{"compound": "Mg2V2O7", "space_group": "P-1", "method": "r2SCAN", "cell volume (22 atoms) [Å³]": 265.3, "volume per atom [Å³]": 12.06}
{"compound": "CaZn13", "space_group": "Fm-3c", "method": "r2SCAN", "unit cell volume (Z = 8) [Å³]": 1739}
{"compound": "rhombohedral Cu3SSbTe3", "space_group": "R3m", "method": "SevenNet-0 (machine-learned potential)", "unit cell volume (hexagonal axes, Z = 3) [Å³]": 634.0, "volume per atom [Å³]": 26.42}
{"compound": "hexagonal BNi4Sr", "space_group": "P6/mmm", "method": "r2SCAN", "volume of the unit cell [Å³]": 154.7, "number of atoms in the cell": 12}